According to r2SCAN+U, MnKFr<sub>2</sub>F<sub>6</sub> [I4/mmm] has a unit cell volume (20 atoms) of 382.2 Å³.
At the PBEsol level, Mg<sub>3</sub>BaS<sub>4</sub> [Pm-3m] shows a cell volume V of 177.6 Å³ and a number of formula units Z of 1.
At the HSE06 level, Mn<sub>3</sub>HfSe<sub>8</sub>O<sub>24</sub> [P-1] shows a unit cell volume of 557.3 Å³ and a number of atoms in the cell of 36.
According to r2SCAN, AgSH [Ama2] has a unit cell volume (Z = 4) of 213.8 Å³.
According to r2SCAN+rVV10, NiSe<sub>6</sub>I<sub>2</sub> [P-1] has a volume of the conventional unit cell (Z = 1) of 249.6 Å³.
According to r2SCAN, Ca<sub>3</sub>C<sub>3</sub>S [Cm] has a volume of the unit cell of 244.6 Å³, a number of formula units Z of 2 and a volume per atom of 17.47 Å³.
According to r2SCAN, AlGa<sub>3</sub>NSb<sub>2</sub>As [Pm] has a unit cell volume (8 atoms) of 174.1 Å³ and a volume per atom of 21.76 Å³.
At the HSE12s level, GaZnTi [P6<sub>3</sub>/mmc] shows a volume of the unit cell (Z = 2) of 91.31 Å³ and a volume per atom of 15.22 Å³.
According to r2SCAN+U, CuYO<sub>2</sub> [I4<sub>1</sub>/amd] has a unit cell volume (32 atoms) of 468.2 Å³ and a volume per atom of 14.63 Å³.
According to r2SCAN, Mg<sub>7</sub>Sb [Fm-3m] has a volume of the conventional unit cell of 724.8 Å³ and a number of atoms in the cell of 32.
At the r2SCAN+rVV10 level, C<sub>11</sub>H<sub>9</sub>AgCl<sub>4</sub>N<sub>2</sub>O<sub>2</sub> [P2<sub>1</sub>] shows a unit cell volume of 670.5 Å³ and a number of atoms in the cell of 58.
According to r2SCAN, GaCu<sub>2</sub>Li [Fm-3m] has a unit cell volume (16 atoms) of 197.1 Å³.
According to PBE, OsCeSi [I4<sub>1</sub>md] has a unit cell volume of 246.6 Å³ and a number of formula units Z of 4.
According to r2SCAN, Al<sub>4</sub>Ir<sub>5</sub>Mg [P4/mmm] has a conventional cell volume (Z = 1) of 136.3 Å³.
At the LDA level, orthorhombic NiGe shows a volume of the unit cell (Z = 4) of 101.3 Å³ and a volume per atom of 12.66 Å³.
According to PBEsol, MnTi<sub>3</sub>La<sub>2</sub>B<sub>4</sub> [C222] has a unit cell volume of 311.0 Å³ and a number of formula units Z of 2.
According to HSE06, Zn<sub>2</sub>Li<sub>2</sub>Na<sub>2</sub>Se<sub>3</sub>S [Cm] has a unit cell volume (20 atoms) of 409.2 Å³.
At the PBEsol level, RbBrF<sub>6</sub> [R-3] shows a volume of the conventional unit cell (hexagonal axes, 24 atoms) of 391.1 Å³.
At the PET-MAD-S 1.6+D3(BJ) (machine-learned potential) level, Al<sub>2</sub>ScBN<sub>4</sub> [Cm] shows a unit-cell volume (Z = 2) of 144.4 Å³.
According to PBE, Sn<sub>3</sub>Si<sub>2</sub>GeO<sub>12</sub> [P1] has a cell volume V (18 atoms) of 289.0 Å³.
According to r2SCAN, InGa<sub>3</sub>P<sub>3</sub>Sb [Amm2] has a unit cell volume of 377.5 Å³ and a number of atoms in the cell of 16.
According to r2SCAN, HfMgN<sub>2</sub> [R-3m] has a volume of the unit cell (hexagonal axes) of 134.5 Å³, a number of atoms in the cell of 12 and a volume per atom of 11.21 Å³.
According to TM, Al<sub>6</sub>Ga<sub>2</sub>Ru [P-62m] has a unit cell volume of 140.1 Å³, a number of atoms in the cell of 9 and a volume per atom of 15.57 Å³.
According to optB88-vdW, MoSTe [R3m] has a unit-cell volume (hexagonal axes) of 197.4 Å³ and a number of atoms in the cell of 9.